Calculated properties

- HfCl4 [P2/c]: PBE+D3(BJ) cell volume (Z = 2) 272.8 Å³, volume per atom 27.28 Å³
- ZrTa3Si4 [Pmmm]: PET-OMat-S (machine-learned potential) cell volume 131.4 Å³, number of atoms in the cell 8, volume per atom 16.43 Å³
- Ba2IrAgN [P4/mmm]: HSE06 hybrid DFT cell volume 127.2 Å³, number of formula units Z 1, volume per atom 25.44 Å³
- PtPd2Au [P4/mmm]: HSE06 hybrid DFT cell volume (4 atoms) 62.23 Å³